At the PBEsol + SOC level, HfSn in P213, #198 shows a superconducting temperature at other mu star (0.10) of 6.6 K and a superconducting temperature at other mu star (0.16) of 4.5 K.
At the DFT-r2SCAN level, La3Ni2B2N3 in I4/mmm shows a superconducting temperature at other mu star (0.10) of 2.5 K and a superconducting temperature at other mu star (0.16) of 0.64 K.
According to PBEsol + SOC, Zr5Sn3B in P63/mcm, #193 has a superconducting temperature at other mu star (0.10) of 0.41 K and a superconducting temperature at other mu star (0.16) of 0.00 K.
At the DFT-r2SCAN level, CuGeAsTe in R3m, #160 shows a superconducting temperature at other mu star (0.10) of 0.00 K and a superconducting temperature at other mu star (0.16) of 0.00 K.
According to DFT-r2SCAN, La2Ru3RhSi4 in P-4m2 has a superconducting temperature at other mu star (0.10) of 0.00 K and a superconducting temperature at other mu star (0.16) of 0.00 K.
At the PBEsol + SOC level, tetragonal hafnium(II) hydride shows a superconducting temperature at other mu star (0.10) of 0.00 K and a superconducting temperature at other mu star (0.16) of 0.00 K.
According to DFT-r2SCAN, LaAuSb2 in P4/nmm, #129 has a superconducting temperature at other mu star (0.10) of 0.47 K and a superconducting temperature at other mu star (0.16) of 0.00 K.
According to PBEsol + SOC, ThCu2Si2 in I4/mmm, #139 has a superconducting temperature at other mu star (0.10) of 0.00 K and a superconducting temperature at other mu star (0.16) of 0.00 K.
According to DFT-r2SCAN, HfGa2 in I41/amd, #141 has a superconducting temperature at other mu star (0.10) of 0.25 K and a superconducting temperature at other mu star (0.16) of 0.00 K.
At the DFT-r2SCAN level, La2Ru3RhGe4 in P-4m2, #115 shows a superconducting temperature at other mu star (0.10) of 0.00 K and a superconducting temperature at other mu star (0.16) of 0.00 K.
According to DFT-r2SCAN, Ta4GaC3 in P63/mmc, #194 has a superconducting temperature at other mu star (0.10) of 2.2 K and a superconducting temperature at other mu star (0.16) of 0.62 K.
At the DFT-r2SCAN level, Sc2TiN3 in I4/mmm, #139 shows a superconducting temperature at other mu star (0.10) of 2.6 K and a superconducting temperature at other mu star (0.16) of 0.53 K.
At the DFT-r2SCAN level, YRu2P2 in I4/mmm shows a superconducting temperature at other mu star (0.10) of 0.93 K and a superconducting temperature at other mu star (0.16) of 0.12 K.
At the DFT-r2SCAN level, Ca2NiPt2 in Immm, #71 shows a superconducting temperature at other mu star (0.10) of 0.00 K and a superconducting temperature at other mu star (0.16) of 0.00 K.
According to DFT-r2SCAN, MgPdAgIn in F-43m, #216 has a superconducting temperature at other mu star (0.10) of 0.12 K and a superconducting temperature at other mu star (0.16) of 0.00 K.
At the DFT-r2SCAN level, BaAuGe3 in I4mm, #107 shows a superconducting temperature at other mu star (0.10) of 0.59 K and a superconducting temperature at other mu star (0.16) of 0.00 K.